Calculated properties

CsTlTiF6 (P3m1) / DFT-PBE / conventional cell volume 181.5 Å³ / number of atoms in the cell 9
LiVOF4 (P21/c) / DFT (r2SCAN) / unit cell volume (Z = 4) 313.9 Å³
Nb2Pd7 (C2/m) / DFT-PBEsol (remark: doubtful: it relaxed to a cell whose proportions differ from the given one's by over 8%) / cell volume V (Z = 2) 276.3 Å³
MoZnZr (Imma, no. 74) / DFT (r2SCAN) / cell volume V (12 atoms) 208.3 Å³
AlGaN2 (Pmn21, no. 31) / DFT-PBEsol / unit-cell volume 87.28 Å³ / number of formula units Z 2
V6GaSi (Pm-3) / DFT (r2SCAN) / unit-cell volume 104.9 Å³ / number of atoms in the cell 8
Cs2Pd3Te4 (Fmmm, no. 69) / r2SCAN+rVV10 / unit-cell volume (Z = 4) 1178 Å³
Fe2Mn3O6 (P1, no. 1) / PBE+U / cell volume (22 atoms) 256.5 Å³
N4Si2Ti (Cc, no. 9) / DFT-PBE / volume of the conventional unit cell 298.1 Å³ / number of formula units Z 4
AlAsBiP (Pmm2, no. 25) / DFT-PBEsol / volume of the unit cell 108.4 Å³ / number of atoms in the cell 4
CuLiSc2Se4 (I-42m, no. 121) / DFT (r2SCAN) / unit cell volume (16 atoms) 402.7 Å³
In3Ni2Sc4Si (I4/mmm, no. 139) / DFT (r2SCAN) / volume of the conventional unit cell (20 atoms) 401.2 Å³